Ca₂Nb₃O₈ (C2/m) | r²SCAN (remark: has imaginary modes) | minimum phonon frequency (negative if imaginary) -141 cm⁻¹
bcc Mo(110)/cuprite Cu₂O(110) | r2SCAN+rVV10 | shortest distance across the interface 1.99 angstrom
SrCuO₆I (P312), under uniaxial strain of +0.75% in the [1-100] direction | optB88-vdW+U | calculated band gap 0.90 eV
PtSeSO8 (Cm), -1.6% biaxial strain in the (010) plane | HSE06+BSE | first bright exciton energy EX 2.856 eV